Computed values

[r²SCAN with HSE06 band edges] CuSi2P3 (Cc), Cu-on-Si antisite (Cu(Si)), under growth conditions most conducive to the defect, on the 4a site at (0.01, 0.25, 0.5) (remark: further charges may be stable): formation energy (charge 0, Fermi level at VBM) = 1.80 eV, formation energy (charge -1, Fermi level at VBM) = 1.85 eV, formation energy (charge -2, Fermi level at VBM) = 2.36 eV, formation energy (charge -3, Fermi level at VBM) = 3.24 eV
[DFT-r2SCAN] Sc7Rh2Se2 (Imm2): lightness (L*) = 70, a* (CIELAB colour) = 5, b* = 7, C* value in CIELAB color space = 8
[DFT-HSE06] Ti3TaC2N2 (R-3m), neutral Ta vacancy, 32-atom cell, from the pure elements (remark: doubtful: it includes the strain energy of another functional's geometry): formation energy E_f = 5.75 eV
[DFT-r2SCAN] La3Au2In3 (P-62m) (remark: metallic, and in good metals electrons carry most of the heat): B/G = 2.89, longitudinal sound velocity = 3.30 km s⁻¹, transverse elastic wave velocity v_t = 1.60 km s⁻¹, average speed of sound = 1.80 km s⁻¹, θ_Debye = 177 K, κ_ph,min = 0.39 W/m·K
[DFT-r2SCAN] Y3Mg3CuAuGa (P-6): K_0 = 68 GPa
[r²SCAN+U] double perovskite Ca2NiWO6 (001) surface, terminated by Ca2O2 over 2 O, from the bulk band edges: valence band maximum below the vacuum level = 4.81 eV
[DFT-r2SCAN] HfPtSi2 (Cmcm): elastic constant C44 = 82.7 GPa, elastic constant C55 = 87.8 GPa, elastic constant C66 = 88.2 GPa
[r²SCAN+rVV10] Cs3SmTb2Te6 (C2/m): energy offset between the first and second valence bands = 0.00 eV